Calculated properties

When BiCrWO6 [P42nm] is calculated with r2SCAN+U, the net magnetic moment per f.u. is 0.00 μ_B.

When Ti₂MgB₆ [#191] is calculated with r²SCAN, the net magnetic moment per f.u. is 0.00 μ_B.

We ran r2SCAN+rVV10 on wolframite-type scandium orthoniobate [#13] and found that its net magnetic moment per f.u. is 0.00 μ_B.

We ran r²SCAN on MnTiS₄ [#10] (remark: other calculations of this phase find no net moment) and found that its net magnetic moment per f.u. is 3.01 μ_B.